DFT-r2SCAN gives tetragonal TiMnRuSn in I-4m2 an antiferromagnetic ordering temperature of 421 K, a mean-field estimate of the ordering temperature of 576 K, a Curie–Weiss temperature of -863 K and a magnon energy bandwidth of 91 meV. r2SCAN+rVV10 gives orthorhombic CoRu2S6 in Pbca (remark: the magnetic order is undecided) an abs(P(EF)) of 99 %. DFT-r2SCAN predicts that rhombohedral ordered Cd0.5Zn0.5Te in R3m has an ordinary refractive index of 2.778 and a refractive index for polarisation parallel to the c-axis of 2.792. DFT-r2SCAN gives orthorhombic BaAu10Al2 in Fmmm a shortest Au–Al bond length of 2.66 Å, a shortest Au–Au distance of 2.75 Å and a shortest Ba–Au bond length of 3.27 Å. DFT-r2SCAN gives tetragonal SrCa2Ag3 in P4/mmm a strontium electric field gradient (Vzz) of -2.73 ×10²¹ V/m², a strontium electric field gradient (EFG) asymmetry parameter of 0.00, a size of the Sr NMR quadrupolar coupling CQ of 20.1 MHz, a highest NQR transition frequency for Sr of 3.36 MHz, a calcium electric field gradient (Vzz) of 0.85 ×10²¹ V/m² and a calcium electric field gradient (EFG) asymmetry parameter of 0.00. DFT-HSE06 gives the (0001) surface of ScAl3C3 in P63/mmc (ending in half a plane of Sc over C, from the bulk band edges) a surface electron affinity of 1.0 eV. HSE06 + spin-orbit coupling predicts that electrons in PbS in Cmcm has a Seebeck coefficient S at T = 300 K and doping concentration 1e+18 cm⁻³ of -420 uV/K, a Seebeck coefficient S at T = 300 K and doping concentration 1e+19 cm⁻³ of -252 uV/K, a Seebeck coefficient S at T = 300 K and doping concentration 1e+20 cm⁻³ of -145 uV/K and a Seebeck coefficient S at T = 300 K and doping concentration 1e+21 cm⁻³ of -46 uV/K. DFT-r2SCAN gives Ca2LaCu2Zn2Si4 in Immm a N(EF) of 0.31 per eV per atom. MACE-MPA-0 (machine-learned potential) predicts that the point defect v_Ag (q = 0) (site 1 of 2) in trigonal AgSbTe2 in P-3m1 (36-atom cell, from the pure elements) has a defect formation enthalpy ΔHf of 0.4 eV. r2SCAN+rVV10 and r2SCAN predicts that orthorhombic In2S3 in Imm2 has a C44 of 20.3 GPa, a C55 of 23.6 GPa and a C66 of 5.7 GPa. DFT-r2SCAN gives the tetragonal LaCoNiP2 (100) surface in I-4m2 (7.6 Å film) a surface energy of 1.3 J/m2. DFT-r2SCAN gives triclinic HgAuO2 in P-1 an avg. Bader charge (Hg) of 1.00 e, an avg. Bader charge (Au) of 0.81 e and an avg. Bader charge (O) of -0.91 e. DFT-r2SCAN predicts that trigonal PtIrCu2Al6 in P3m1 has a N(E) within ~0.2 eV of EF of 0.197 states/eV per atom. N12 gives the point defect Ge_C in monoclinic Mn2FeGaC in P2/m (1 in 6) (remark: doubtful: the result may owe much to the strain of another method's geometry) a N(E) within ~0.4 eV of EF of 0.926 states/eV per atom, a spin polarization near the Fermi level of -28.02 %, a total spin moment ms of the cell of 35.79 μ_B and a largest atomic spin magnetic moment of 2.881 μ_B. r2SCAN+rVV10 predicts that MgZr2N3 in P-3m1 has a magnetic moment of 0.0 Bohr magnetons per atom. vdW-DF3-opt1 gives orthorhombic Sc2Se3 in Pnma (+3% biaxial strain in the (001) plane) (remark: doubtful: the gap is so narrow that the bands may be crossed or inverted) a theoretical Eg^dir of 0.106 eV. In the lab, unstrained Sc2Se3 (Fddd) shows a band gap of 2.13 eV. r2SCAN+U gives monoclinic Ba2Fe3F10 in P2_1/c a C46 of 0.8 GPa. r2SCAN+rVV10 predicts that a film of Fm-3m copper(100) on I-42d cadmium tin phosphide (100) has a d_min (film–substrate) of 2.21 Å and an interface dipole of -0.254 eV. r2SCAN + spin-orbit coupling gives tetragonal V7Fe in I4/mmm a magneto-crystalline anisotropy energy density K_MCA of -0.12 MJ/m³ and a magneto-crystalline anisotropy energy E_MCA of -0.037 meV per magnetic atom. DFT-HSE06 gives Ba2GaHP4O14 in P-1 a theoretical minimum vertical gap between the valence and conduction bands of 7.48 eV and a theoretical band gap including spin-orbit coupling of 7.31 eV. DFT-r2SCAN predicts that cubic MoCu3 in Pm-3m (remark: not the ground state) has a theoretical VBM–CBM gap of 0.0 eV. r2SCAN+rVV10 predicts that trigonal CsYCdBr6 in P312 has a hole effective mass mh* in the (001) plane of 5.1 mₑ and a hole effective mass along c of 26 mₑ. DFT-r2SCAN gives WPtCu in P4/nmm an avg. Bader charge (W) of 0.53 e, an avg. Bader charge (Pt) of -0.69 e and an avg. Bader charge (Cu) of 0.16 e. DFT-r2SCAN predicts that tetragonal W2Tc3 in P4_2/mnm has a crystal density of 14.58 g/cm^3, a formation energy ΔEcp relative to the most competing phases of 51 meV/atom, a cohesive energy of 6.89 eV atom⁻¹ and an electronic DOS g(EF) of 0.82 per eV per atom. r2SCAN with HSE06's shift predicts that amorphous Y66Ti23Si11 oxide (remark: a learned potential made the glass) has a theoretical Tauc optical gap of 4.585 eV and a refractive index at a wavelength of 633 nm of 2.012. r2SCAN+D4 gives rhombohedral Zr3TaSe8 in R-3m an interlayer slip barrier per unit area of 2.13 meV Å⁻² and a barrier height for layer gliding (at the higher-barrier gap where there are two) of 2.13 meV Å⁻². r2SCAN+U predicts that triclinic SrCr2(P2O7)2 in P-1 has a C45 of -17.8 GPa, a C46 of -7.1 GPa and a C56 of 10.5 GPa. r2SCAN+rVV10 gives monoclinic KTlTeSe4 in Cm a shortest Se–Se distance of 2.38 Å, a shortest Te–Se bond length of 2.82 Å, a shortest Tl–Se bond length of 3.28 Å and a shortest K–Se bond length of 3.37 Å. DFT-r2SCAN gives cubic LaPd4Sn12 in Im-3 a volume-normalized absorption cross section of a small nanosphere in water (400–700 nm) of 12 μm²/μm³ and a volume-normalized absorption cross section of a small nanosphere in water (700–1350 nm) of 3.8 μm²/μm³. optB88-vdW gives the point defect Bi_Ge (next to 4 Ge, 1 Nb, 5 Si and 4 Ti) in monoclinic Ti3NbGe5Si3 in P2 (1 in 15) (remark: doubtful: it includes the strain energy of another functional's geometry) a substitution energy E_sub of 1.8 eV. DFT-r2SCAN predicts that rhombohedral Ba3(AsO4)2 in R-3m has a κL along the highest-κ direction at 300 K (r2SCAN, BTE) of 1.71 W/(m·K). r2SCAN+rVV10 predicts that Rb2PdSe2 in Immm has a shortest Pd–Se bond length of 2.50 Å and a shortest Rb–Se bond length of 3.47 Å.